{"compound": "Cr3 O16 Ru1 Sr8", "space_group": "I422", "system": "99Ru Mössbauer spectrum", "method": "r²SCAN", "Ru isomer shift relative to Ru metal [mm/s]": 0.01, "eQV_zz(Ru) [mm/s]": 0.22, "Vzz(Ru) [×10²¹ V/m²]": 2.79, "ηQ(Ru)": 0.01}
{"compound": "Pt2 Ru1 Y3", "space_group": "Cmmm", "system": "99Ru Mössbauer spectrum", "method": "r²SCAN", "Ru isomer shift relative to Ru metal [mm/s]": -0.20, "eQV_zz(Ru) [mm/s]": 0.12, "Vzz(Ru) [×10²¹ V/m²]": 1.60, "ηQ(Ru)": 0.33}
{"compound": "Ag3 Li1 O6 Ru2", "space_group": "C2/m", "system": "99Ru Mössbauer spectrum", "method": "r²SCAN", "Ru isomer shift relative to Ru metal [mm/s]": -0.26, "eQV_zz(Ru) [mm/s]": -1.03, "Vzz(Ru) [×10²¹ V/m²]": -13.3, "ηQ(Ru)": 0.03}
{"compound": "Eu6 O12 Ru1", "space_group": "R-3", "system": "99Ru Mössbauer spectrum", "method": "r²SCAN", "Ru isomer shift relative to Ru metal [mm/s]": 0.09, "eQV_zz(Ru) [mm/s]": 0.35, "Vzz(Ru) [×10²¹ V/m²]": 4.47, "ηQ(Ru)": 0.00}
{"compound": "Rh5 Ru1", "space_group": "P4/mmm", "system": "99Ru Mössbauer spectrum", "method": "r²SCAN", "Ru isomer shift relative to Ru metal [mm/s]": -0.02, "eQV_zz(Ru) [mm/s]": -0.07, "Vzz(Ru) [×10²¹ V/m²]": -0.94, "ηQ(Ru)": 0.00}
{"compound": "La8RuRh2Pt", "space_group": "P2/m", "system": "99Ru Mössbauer spectrum", "method": "r²SCAN", "Ru isomer shift relative to Ru metal [mm/s]": 0.44, "eQV_zz(Ru) [mm/s]": -0.39, "Vzz(Ru) [×10²¹ V/m²]": -5.03, "ηQ(Ru)": 0.48}
{"compound": "Cu2GaRuO4", "space_group": "P-3m1", "system": "99Ru Mössbauer spectrum", "method": "r²SCAN", "Ru isomer shift relative to Ru metal [mm/s]": -0.65, "eQV_zz(Ru) [mm/s]": 0.89, "Vzz(Ru) [×10²¹ V/m²]": 11.5, "ηQ(Ru)": 0.04}
{"compound": "Cr1 Ga2 Ru4 Sc1", "space_group": "P4/mmm", "system": "99Ru Mössbauer spectrum", "method": "r²SCAN", "Ru isomer shift relative to Ru metal [mm/s]": -0.37, "eQV_zz(Ru) [mm/s]": -0.16, "Vzz(Ru) [×10²¹ V/m²]": -2.12, "ηQ(Ru)": 0.88}
{"compound": "Ni4 Ru1 Zn5", "space_group": "Pmmm", "system": "99Ru Mössbauer spectrum", "method": "r²SCAN", "Ru isomer shift relative to Ru metal [mm/s]": -0.49, "eQV_zz(Ru) [mm/s]": -0.03}
{"compound": "VRuP", "space_group": "Pnma", "system": "99Ru Mössbauer spectrum", "method": "r²SCAN", "Ru isomer shift relative to Ru metal [mm/s]": -0.26, "eQV_zz(Ru) [mm/s]": -0.16, "Vzz(Ru) [×10²¹ V/m²]": -2.12, "ηQ(Ru)": 0.33}
{"compound": "Ca2EuRuO6", "space_group": "Pc", "system": "99Ru Mössbauer spectrum", "method": "r²SCAN", "Ru isomer shift relative to Ru metal [mm/s]": 0.10, "eQV_zz(Ru) [mm/s]": -0.15, "Vzz(Ru) [×10²¹ V/m²]": -1.89, "ηQ(Ru)": 0.75}
{"compound": "B8 Ru6 V7", "space_group": "P6/m", "system": "99Ru Mössbauer spectrum", "method": "r²SCAN", "Ru isomer shift relative to Ru metal [mm/s]": -0.05, "eQV_zz(Ru) [mm/s]": -0.37, "Vzz(Ru) [×10²¹ V/m²]": -4.77, "ηQ(Ru)": 0.79}